Calculated properties

HSE06 predicts that electrons trapped by the film itself in a-O75W25 (remark: this method missed its lab check; a learned potential made the glass) has a trap level σ over sites (vertical transition -1 → 0, energies from Ev) of 0.22 eV and a trap level σ over sites (vertical transition -2 → -1, energies from Ev) of 0.22 eV.

r2SCAN+rVV10 with HSE06 band edges predicts that Pnnm FeP2(101) on Pnma Sb2Se3(100) has a barrier height for holes going from FeP2 to Sb2Se3 of 0.16 eV and a barrier height for electrons going from Sb2Se3 to FeP2 of 0.43 eV.